First-principles data

Compound, Symmetry, System, Functional, Remark, Result
MgNiO2, R-3m, -, r2SCAN+U, -, compression modulus 189 GPa
BaPtSb, P-6m2, -, r2SCAN+rVV10, -, density of electronic states at ε_F 0.60 per eV per atom
Ba2CuRuO6, I4/mmm, -, r2SCAN+U, -, Fermi-level DOS projected onto Ba 5d orbitals (per eV per Ba atom) 0.096; Fermi-level DOS projected onto Cu 3d orbitals (per eV per Cu atom) 0.036; Fermi-level DOS projected onto Ru 4d orbitals (per eV per Ru atom) 1.87; Fermi-level DOS projected onto O 2p orbitals (per eV per O atom) 0.47
Ba4AsPO, Cmcm, -, r2SCAN + spin-orbit coupling, "The undoped crystal's own electrons and holes change the coefficient by 10 μV/K or more up to 10¹⁸ per cm³ at 900 K, and the second set's often at heavier doping and lower temperature too. Those values hang on the gap, and on giving electrons and holes the same relaxation time. r2SCAN usually makes a gap too narrow. HSE06 gives these bands a gap of 1.19 eV", Seebeck coefficient along a at zero doping and T = 600 K -355 uV/K; Seebeck coefficient along a at zero doping and T = 900 K -316 uV/K; Seebeck coefficient S_b of the undoped material at 600 K -370 uV/K; Seebeck coefficient S_b of the undoped material at 900 K -267 uV/K; Seebeck coefficient along c at zero doping and T = 600 K -348 uV/K; Seebeck coefficient along c at zero doping and T = 900 K -305 uV/K
Br4Cl2Fr2Po, I4/mmm, -, r2SCAN+rVV10 shifted to the HSE06 gap, -, refractive index extrapolated to infinite wavelength 2.06; high-frequency relative permittivity 4.23; refractive index at a wavelength of 589 nm 2.16; static electronic birefringence 0.120; Δn(589 nm) 0.170; Abbe's number 12
NbPtTe5, Cmcm, -, r2SCAN+rVV10, -, reflectivity at 450 nm 42 %; reflectivity at 550 nm 45 %; reflectivity at 633 nm 43 %; reflectivity at 650 nm 44 %
Ag2Pu, Immm, -, DFT-r2SCAN, -, volume per atom 21.6 Å³/atom
Fe2O8PaW, I-4m2, -, r2SCAN+U, -, heat of formation -2.31 eV per atom
NaBaInSe3, Cmcm, -, r2SCAN+rVV10, -, volume per atom 28.5 Å³/atom
Al8Ga2V, C2/m, -, DFT-r2SCAN, -, density of electronic states at ε_F 0.36 per eV per atom
Sc2Pd3Cu, P-3m1, -, DFT-r2SCAN, without LO-TO splitting, maximum zone-center phonon frequency (no LO-TO splitting) 247 cm⁻¹
CdHgO2, C2/m, antisite Hg on the Cd sublattice (Hg(Cd)), DD-RSH-CAM, "The perfect crystal gains by a distortion that a defect or a carrier set off in another calculation, so it is probably unstable at 0 K, and these numbers are for the undistorted form", emission bandwidth at 300 K for electron capture by a center of charge +1 0.46 eV
Te6V2W, C2/m, -, DFT-HSE06, -, calculated E_g 0.00 eV
Ag10AuPt, Fmmm, "+3% biaxial strain in the (100) plane, other dimensions held", MACE-MPA-0 (machine-learned potential), -, min. optical phonon freq. at Γ (imag. as negative) 34.85 cm⁻¹
LiBeAlSi3As6, P21, -, DFT-r2SCAN, -, heat of formation -0.33 eV per atom
O2Si, P61, -, "r2SCAN, for one domain at 0 K", -, absolute c-axis piezoelectric strain coefficient d_33 0.8 pC/N